Computed values

Within PBEsol, CaMnTe2O8 in C2/m is found to have a formation energy of -1.4 eV/atom.
Within r²SCAN, MgNbB4 in Immm is found to have a mean Mg Bader volume of 4.6 Å³, a mean Nb Bader volume of 12.2 Å³ and a mean B Bader volume of 9.7 Å³.
In2 O7 Si2 in P21/c was studied in PBEsol, where its theoretical bandgap equals 2.9 eV.
Within r²SCAN, L12 HfPt3 is found to have a formation energy of -1.1 eV/atom. As measured, HfPt3 (P63/mmc) has a formation enthalpy of -513 kJ/mol, or -1.33 eV/atom (298 K).
Ag1 As3 Cu4 O12 in C2/c was studied in r²SCAN, where its high-frequency edge of the phonon DOS equals 876 cm-1, its highest LO phonon frequency at Γ equals 863 cm-1, its DOS-weighted average phonon frequency ωav equals 365 cm-1, its TD derived from the average phonon frequency equals 701 K, its largest phonon band gap equals 45 cm-1 and its zero-point energy (ZPE) equals 68.0 meV atom⁻¹.
Within r²SCAN, ordered Ta0.3Nb0.7 in C2/m (+1% biaxial strain in the (010) plane) is found to have a longest Ta–X distance (X = first-shell neighbor) of 2.913 Å and a strain component in the direction normal to (010) of -1.235 %.
Within r²SCAN, Ba1 F6 Sn1 in Fm-3m is found to have a mean electronic dielectric constant ε∞ of 1.791, a static refractive index n(0) averaged over directions of 1.338 and a birefringence (ne − no) of 0.000.
Ge2 Pt1 Y2 in P4/mbm was studied in r²SCAN, where its real permittivity ε′ at 633 nm equals 8.8 and its imaginary part of the dielectric function at 633 nm equals 19.
Within HSE06+D3, Cl2 Ti1 in P63/mmc is found to have a cell volume per atom of 20 A^3/atom.
Pt14AuIn in Amm2 was studied in r²SCAN, where its plasma frequency equals 4.63 eV, its RMS Fermi velocity equals 3.05 ×10⁵ m/s, its resistivity–mean free path product (ρλ) equals 8.07 ×10⁻¹⁶ Ω m², its min. plasma freq. equals 2.74 eV, its maximum plasma frequency equals 5.47 eV and its resistivity–mean free path product along the best axis equals 6.13 ×10⁻¹⁶ Ω m².
trirutile Cr2WO6 was studied in r²SCAN+U, where its chromium phonon band centre equals 314 cm-1, its tungsten phonon band centre equals 187 cm-1 and its oxygen phonon band centre equals 488 cm-1.
Au2 Ba1 Se4 Sn1 in Ama2 was studied in r²SCAN+rVV10, where its energy above the convex hull equals 96 meV atom⁻¹, its E_coh per atom equals 3.75 eV/atom, its theoretical density equals 7.07 g/cm^3 and its formation energy with SOC equals -0.717 eV/atom.